Calculated properties

| crystal | symmetry | case | theory | remark | result |
|---|---|---|---|---|---|
| monoclinic HfO2 | P21/c | Mg on Hf's site next to Sr on Hf's site | DFT-HSE06 | Mg_Hf–Sr_Hf(-4) may not be converged | Eb ((Mg_Hf–Sr_Hf)′′′′ formed from Mg_Hf′′ + Sr_Hf′′, positive = bound) -0.62 eV |
| β-Ga2O3 | - | Zn_Ga–Zn_Ga | DFT-r2SCAN | the host may rearrange around Zn_Ga–Zn_Ga(+1) | Eb ((Zn_Ga–Zn_Ga)^{•} formed from Zn_Ga^{×} + Zn_Ga^{•}, positive = bound) 0.40 eV |
| c-In2O3 | - | Sn_In–Sn_In | DFT-HSE06 | - | Eb (Fermi level at the host's own trapped hole's level, positive = bound) -0.42 eV; Eb (Fermi energy at mid-gap, positive = bound) -0.42 eV; Eb (Fermi energy at the conduction band edge, positive = bound) -0.42 eV; Eb (neutral defects, positive = bound) -0.42 eV |
| zinc-blende InP | F-43m | C on P's site next to a vacancy of In | DFT-HSE06 | C_P–v_In can rearrange into a lower defect; v_In can rearrange into a lower defect | Eb ((C_P–V_In)′′′ formed from C_P′ + V_In′′, positive = bound) -0.26 eV |